[CHGNet 0.3.0 (machine-learned potential)] body-centered cubic K: volume of the unit cell (2 atoms) = 143.6 Å³, volume per atom = 71.82 Å³
[HSE06] SrZrTeO₆ (No. 149): unit-cell volume (Z = 1) = 133.7 Å³, volume per atom = 14.86 Å³
[optPBE-vdW] orthorhombic SiS₂ (No. 72): unit cell volume (12 atoms) = 306.3 Å³, volume per atom = 25.53 Å³
[r2SCAN] Sc₂PtGe (scandium platinum germanide) (No. 11): conventional cell volume = 152.7 Å³, number of atoms in the cell = 8, volume per atom = 19.09 Å³
[LDA] 4H-Si (No. 194): cell volume V = 156.4 Å³, number of atoms in the cell = 8
[HSE12s] Co8Ru (I4/mmm) (remark: doubtful: the cell isn't fully relaxed): conventional cell volume (Z = 2) = 229.4 Å³
[r2SCAN+U] ZnNiO₂ (zinc nickel oxide) (No. 166): cell volume V (hexagonal axes, Z = 3) = 113.4 Å³, volume per atom = 9.450 Å³
[r2SCAN] MgBe₃Ge₄P₈ (No. 5): volume of the conventional unit cell = 595.2 Å³, number of formula units Z = 2, volume per atom = 18.60 Å³
[PBEsol] intermetallic MnPd₅ (No. 12) (remark: not the ground state): unit-cell volume = 173.2 Å³, number of atoms in the cell = 12, volume per atom = 14.44 Å³
[r2SCAN] NdNiAs2 (P4/nmm): unit cell volume = 156.2 Å³, number of formula units Z = 2
[LDA] Hf2ZrS5Se (P3m1): unit cell volume = 190.3 Å³, number of formula units Z = 1
[SevenNet-l3i5 (machine-learned potential)] Be₅NbO₆ (beryllium niobium oxide) (No. 12): cell volume V (24 atoms) = 195.1 Å³, volume per atom = 8.129 Å³